Computed values

SrGaBi$_{2}$ (space group P4/mmm)
functional: r2SCAN+rVV10
volume of the unit cell (4 atoms): 116.4 Å³

In$_{2}$B$_{4}$N$_{3}$P$_{3}$ (space group Amm2)
functional: PBE+D3(BJ)
unit cell volume (24 atoms): 363.0 Å³
volume per atom: 15.13 Å³

FeTeS (space group Pmn2$_{1}$)
functional: DFT (PBEsol)
volume of the unit cell (6 atoms): 100.4 Å³
volume per atom: 16.73 Å³

SrPbS$_{2}$ (space group P4/mmm)
functional: DFT (r2SCAN)
volume of the conventional unit cell (Z = 1): 108.4 Å³

RaPtBr6 (space group R-3m)
functional: PBE0-1/3
cell volume V (hexagonal axes): 798.7 Å³
number of atoms in the cell: 24

anti-CdI2-type Ti$_{2}$O
functional: DFT (PBE)
volume of the unit cell (3 atoms): 36.97 Å³

Pb$_{2}$Sc$_{14}$N$_{10}$S$_{3}$ (space group P$\bar{6}$m2)
functional: DFT (r2SCAN)
cell volume V: 426.9 Å³
number of formula units Z: 1
volume per atom: 14.72 Å³

cinnabar-type HgSe (space group P3$_{2}$21)
functional: rVV10
cell volume V: 165.3 Å³
number of formula units Z: 3

Sc$_{4}$S$_{3}$ (space group Cmmm)
functional: DFT (r2SCAN)
conventional cell volume (Z = 2): 268.1 Å³

PbHg3CdZn4Sn3O16 (space group P1)
functional: DFT (r2SCAN)
unit-cell volume: 370.2 Å³
number of formula units Z: 1

BaHgSn (space group P6$_{3}$mc)
functional: r2SCAN+rVV10
unit cell volume: 199.9 Å³
number of atoms in the cell: 6
volume per atom: 33.32 Å³

Sr$_{2}$(SeO$_{3}$)(SeO$_{4}$) (space group P2$_{1}$/m)
functional: r2SCANh
unit cell volume (22 atoms): 326.7 Å³
volume per atom: 14.85 Å³

L12 AuCu3 (space group Pm-3m)
functional: DFT (PBEsol)
unit cell volume (4 atoms): 51.28 Å³

β-La
functional: CHGNet 0.3.0 (machine-learned potential)
unit cell volume: 150.9 Å³
number of atoms in the cell: 4

Heusler Pd$_{2}$HfIn
functional: DFT (PBEsol)
unit cell volume (Z = 4): 275.4 Å³

YNiAu$_{4}$ (space group F$\bar{4}$3m)
functional: DFT (LDA)
cell volume: 430.9 Å³
number of atoms in the cell: 24